Calculated properties

crystal & symmetry & method & states at the Fermi level [per eV per atom] \\
\hline
TaNb14Ru & P4/mmm & DFT-r2SCAN & 1.18 \\
CsInH & R-3m & r2SCAN+rVV10 & 0.020 \\